formula  space group  method  result
Al₃Co₂Ni  P4/mmm, No. 123  DFT (LDA)  unit-cell volume (Z = 1) 66.75 Å³; volume per atom 11.12 Å³
BRh₆Si₂  P6̄2m, No. 189  DFT (r2SCAN)  unit cell volume (9 atoms) 112.0 Å³
Ag2Mn3Cl8  R-3m  r²SCAN+U  conventional cell volume (hexagonal axes, 39 atoms) 920.8 Å³
HfNi₂Si₂  I4/mmm, No. 139  DFT (r2SCAN)  conventional cell volume 133.5 Å³; number of formula units Z 2; volume per atom 13.35 Å³
Be5ZnO6  P31m  PET-OMat-S (machine-learned potential)  cell volume V 93.52 Å³; number of atoms in the cell 12
BiPd₂  P6̄2m, No. 189  DFT (r2SCAN)  cell volume V (Z = 3) 169.1 Å³
tetragonal BaPbO3  I4/mcm  DFT-PBEsol  cell volume V (Z = 4) 312.7 Å³
ZB gallium monoarsenide  -  DFT-PBEsol  conventional cell volume 181.3 Å³; number of atoms in the cell 8; volume per atom 22.66 Å³
AgIn₄Ni₂  R3̄m, No. 166  DFT-PBEsol  unit cell volume (hexagonal axes) 408.7 Å³; number of formula units Z 3
CdSnO3  Cmcm  SevenNet-0 (machine-learned potential)  conventional cell volume 251.9 Å³; number of formula units Z 4
CaO₆PbTi₂  P4mm, No. 99  DFT-PBE  unit cell volume 133.7 Å³; number of atoms in the cell 10
ScYAl2N4  P-42m  DFT-PBEsol  cell volume V (8 atoms) 104.6 Å³
gallium monosulfide  R3̄m, No. 166  DFT (LDA)  unit cell volume (hexagonal axes) 250.4 Å³; number of formula units Z 6
YRhGe3  Pmn21  DFT (r2SCAN)  unit cell volume 192.8 Å³; number of formula units Z 2
tetragonal perovskite O₃SnTi  -  DFT-PBEsol  unit-cell volume (5 atoms) 64.61 Å³
BiPTe  P3m1, No. 156  PBE+D3(BJ)  volume of the unit cell (9 atoms) 241.6 Å³
CMo₂NTi₂  I4̄m2, No. 119  DFT-PBE  conventional cell volume (12 atoms) 153.1 Å³; volume per atom 12.76 Å³
La₂NiSb  Amm2, No. 38  r²SCAN+rVV10  volume of the unit cell 218.8 Å³; number of atoms in the cell 8; volume per atom 27.35 Å³
rhombohedral bismuth triselenide  R3̄m, No. 166  PBE+D3(BJ)  volume of the conventional unit cell (hexagonal axes, Z = 3) 421.4 Å³; volume per atom 28.09 Å³
Se₆TeZr₂  C2/m, No. 12  r²SCAN+rVV10  volume of the conventional unit cell (Z = 2) 487.0 Å³
F₄MnNi  Cmmm, No. 65  r²SCAN+U  unit cell volume 145.4 Å³; number of atoms in the cell 12
O₂SnZn  Pm, No. 6  MACE-MPA-0 (machine-learned potential)  unit cell volume (4 atoms) 62.44 Å³
MnP-type PdSn  -  MACE-MPA-0 (machine-learned potential)  conventional cell volume (8 atoms) 159.5 Å³
Fe3Se4  C2/m  DFT-PBEsol  unit cell volume (Z = 2) 213.3 Å³; volume per atom 15.24 Å³
monoclinic cerium orthophosphate  -  revTPSS  volume of the conventional unit cell (Z = 4) 302.2 Å³
gamma′-AlPt₃  -  DFT-PBEsol  cell volume 58.14 Å³; number of atoms in the cell 4
C11b moly disilicide  -  DFT-PBEsol  cell volume V 79.71 Å³; number of formula units Z 2
Nb₄Ru₇Ta₃  P4mm, No. 99  DFT-PBE  unit cell volume 224.9 Å³; number of formula units Z 1; volume per atom 16.06 Å³
ScTiGe2  Amm2  DFT (r2SCAN)  unit-cell volume 139.6 Å³; number of formula units Z 2; volume per atom 17.45 Å³
Co₂CuNb₃  P4/mmm, No. 123  DFT-PBEsol  cell volume V (Z = 1) 83.43 Å³; volume per atom 13.90 Å³
MnP-type ZrTe  Pnma  DFT-PBE  unit cell volume 197.8 Å³; number of formula units Z 4
GeMg₃S₂Se₂  Cmmm, No. 65  DFT-PBEsol  conventional cell volume 310.4 Å³; number of atoms in the cell 16; volume per atom 19.40 Å³